Simulation summary

Compound & Space group & Method & Unit-cell parameter a [Å] & Unit-cell edge length c [Å] & Mass density [g/cm3] & Mean nearest-neighbour distance [Å] \\
\hline
K2SeF2Cl4 & I4/mmm, #139 & HSE06 & 7.032 & 9.133 & 2.478 & 2.454 \\